Formula; Case; Functional; Remark; Result
melt-quenched amorphous SnO₂; substitutional H on the O site; DFT-HSE06; "this method failed its lab check; a learned potential made the glass; only 2 of 6 sites gave a value"; site-to-site standard deviation of the ε(+1/-1) transition level relative to the valence band maximum 0.00 eV
melt-quenched amorphous Al₃NO₃; substitutional F on the O site; DFT-HSE06; "this method failed its lab check in oxides; a learned potential made the glass; the carrier often lies away from the defect"; site-to-site standard deviation of the ε(+1/-1) transition level relative to the valence band maximum 0.20 eV
melt-quenched amorphous Ga₂O₃; Cl interstitial; DFT-HSE06; "this method failed its lab check; a learned potential made the glass"; "site-to-site standard deviation of the ε(+1/0) transition level relative to the valence band maximum 0.32 eV; site-to-site standard deviation of the ε(0/-1) transition level relative to the valence band maximum 0.26 eV; site-to-site standard deviation of the ε(+1/-1) transition level relative to the valence band maximum 0.28 eV"
melt-quenched amorphous Ta₂O₅; substitutional Se on the O site; DFT-HSE06; "this method failed its lab check; a learned potential made the glass"; "site-to-site standard deviation of the ε(+2/+1) transition level relative to the valence band maximum 0.66 eV; site-to-site standard deviation of the ε(+1/0) transition level relative to the valence band maximum 0.41 eV; site-to-site standard deviation of the ε(0/-1) transition level relative to the valence band maximum 0.18 eV; site-to-site standard deviation of the ε(+2/0) transition level relative to the valence band maximum 0.46 eV"